DFT results

Calculations on cubic terbium iron garnet (Ia-3d) with r2SCAN+U yield a unit cell volume of 1914 Å³ and a number of formula units Z of 8. With r²SCAN, we obtain for hexagonal scandium gallium oxide ScGaO3 (P6_3/mmc) a unit cell volume of 109.9 Å³, a number of formula units Z of 2 and a volume per atom of 10.99 Å³. With HSE06, we obtain for orthorhombic lead cadmium sulfide Pb2CdS3 (Immm) a unit cell volume (12 atoms) of 293.9 Å³. Calculations on orthorhombic manganese vanadium carbide MnVC2 (Amm2) with PET-OMat-S (machine-learned potential) yield a unit cell volume of 64.56 Å³ and a number of formula units Z of 2. With PET-MAD-S 1.6 (machine-learned potential), we obtain for melilite-type ZnBa2Ge2O7 a unit cell volume of 389.4 Å³ and a number of formula units Z of 2. Calculations on cubic strontium indium oxide Sr3InO (Pm-3m) with r²SCAN yield a unit cell volume (Z = 1) of 141.0 Å³. Calculations on triclinic copper palladium fluoride CuPdF5 (P1) with r2SCAN+U+rVV10 yield a unit cell volume of 168.1 Å³, a number of atoms in the cell of 14 and a volume per atom of 12.01 Å³. Calculations on cubic NaIF6 (Fm-3m) with r²SCAN yield a unit cell volume of 624.3 Å³ and a number of atoms in the cell of 32. With r²SCAN, we obtain for BeZnSnSiAs4 (I-4) a unit cell volume of 351.4 Å³, a number of formula units Z of 2 and a volume per atom of 21.96 Å³. Calculations on rhombohedral calcium niobium nitride CaNbN2 (R-3m) with PBEsol yield a unit cell volume (hexagonal axes) of 142.0 Å³ and a number of atoms in the cell of 12. Calculations on Ba4SnTeBr2 (P2/m) with r2SCAN+rVV10 yield a unit cell volume (8 atoms) of 331.7 Å³ and a volume per atom of 41.46 Å³. Calculations on P2O2Se (I4/mmm) with MACE-MPA-0 (machine-learned potential) yield a unit cell volume (Z = 2) of 141.2 Å³. With HSE06, we obtain for orthorhombic hafnium zirconium molybdenum silicide HfZr3Mo2Si4 (Amm2) a unit cell volume of 336.8 Å³ and a number of formula units Z of 2. Calculations on triclinic tin(II) chloride phosphate (P-1) with r2SCAN+rVV10 yield a unit cell volume (Z = 2) of 288.8 Å³. With rVV10, we obtain for trigonal Bi4Sb2S3 (P-3m1) a unit cell volume (Z = 1) of 267.0 Å³. Calculations on tetragonal sodium barium vanadium oxide NaBaV2O5 (P4/mmm) with r²SCAN yield a unit cell volume of 109.7 Å³ and a number of formula units Z of 1. Calculations on Ru3Pd3Al5In (Cmm2) with PBEsol yield a unit cell volume (24 atoms) of 339.4 Å³. Calculations on triclinic WCa35N12Te18 (P1) with r2SCAN+rVV10 yield a unit cell volume of 1622 Å³ and a number of atoms in the cell of 66. Calculations on orthorhombic Cr3Pt5 intermetallic (Cmmm) with r²SCAN yield a unit cell volume of 237.2 Å³, a number of formula units Z of 2 and a volume per atom of 14.82 Å³. With optB88-vdW, we obtain for CuAg3O2 (R-3m) a unit cell volume (hexagonal axes) of 308.9 Å³ and a number of atoms in the cell of 18. Calculations on rhombohedral Ba3SeO6 (R-3) with SevenNet-l3i5 (machine-learned potential) yield a unit cell volume (hexagonal axes) of 497.3 Å³ and a number of atoms in the cell of 30. Calculations on orthorhombic scandium zirconium germanide ScZrGe2 (Amm2) with r²SCAN yield a unit cell volume (Z = 2) of 151.2 Å³ and a volume per atom of 18.90 Å³. With MACE-MPA-0 (machine-learned potential), we obtain for orthorhombic Ta2Pb intermetallic (Cmcm) a unit cell volume (Z = 4) of 237.4 Å³ and a volume per atom of 19.78 Å³. With PBE, we obtain for LaNiHgSi (Cmmm) a unit cell volume (Z = 4) of 333.6 Å³ and a volume per atom of 20.85 Å³. Calculations on cubic cesium vanadium nitride CsVN2 (Fd-3m) with r2SCAN+D3(BJ)-ATM+SOC yield a unit cell volume (32 atoms) of 571.6 Å³. Calculations on tetragonal Lu5CN4 (I4/mmm) with r²SCAN yield a unit cell volume of 270.2 Å³ and a number of formula units Z of 2. With PBEsol, we obtain for orthorhombic Tl2Au4SbBi (Fmmm) a unit cell volume (Z = 4) of 763.8 Å³. Calculations on tetragonal CoFe3Ni4 intermetallic (P4/mmm) with PBEsol yield a unit cell volume of 85.23 Å³, a number of atoms in the cell of 8 and a volume per atom of 10.65 Å³. With rSCAN, we obtain for cubic NbMnCoAl intermetallic (F-43m) a unit cell volume of 205.5 Å³ and a number of atoms in the cell of 16. Calculations on tetragonal magnesium tin antimonide Mg4SnSb (P4/mmm) with HISS+SOC yield a unit cell volume of 157.0 Å³, a number of atoms in the cell of 6 and a volume per atom of 26.17 Å³. Calculations on hexagonal NiPd intermetallic (P-6m2) with r²SCAN yield a unit cell volume of 26.21 Å³ and a number of formula units Z of 1. Calculations on hexagonal Ni3Ir3GeSi2 (P-6) with PET-OMat-S (machine-learned potential) yield a unit cell volume (Z = 1) of 114.8 Å³.